Computed values

Ge3Si in P-3m1 / DFT-LDA / volume of the conventional unit cell 175.0 Å³ / number of formula units Z 2 / volume per atom 21.87 Å³
Al2Ga2In4Sb3As5 in Amm2 / MACE-MPA-0 (machine-learned potential) / volume of the conventional unit cell 920.5 Å³ / number of atoms in the cell 32